DFT results

When KSn₂MoF₈ [P1̄, No. 2] is calculated with r2SCAN+U, the local magnetic moment on Mo is 1.75 μB.

We ran r²SCAN on BaPuO3 [Pnma] and found that its local magnetic moment on Pu is 3.56 μB.

When MnNi₆Sn [P6̄m2, No. 187] is calculated with r²SCAN, the local magnetic moment on Mn is 3.78 μB.

When Fe₂Ni₉Al [P4/mmm, No. 123] is calculated with r²SCAN, the local magnetic moment on Fe is 3.20 μB and the local magnetic moment on Al is -0.04 μB.

We ran r²SCAN on KHgPd₂F₈ [P1̄, No. 2] and found that its local magnetic moment on Pd is 0.30 μB.

We ran r2SCAN+rVV10 on Na₄VSe₄ [P4₂/nmc, No. 137] and found that its local magnetic moment on V is 0.98 μB.

We ran r2SCAN+U+rVV10 on CsYCoBr₆ [C2, No. 5] and found that its local magnetic moment on Co is 2.68 μB.

We ran r²SCAN on Ba₅Cu [Cm, No. 8] and found that its local magnetic moment on Cu is 0.10 μB.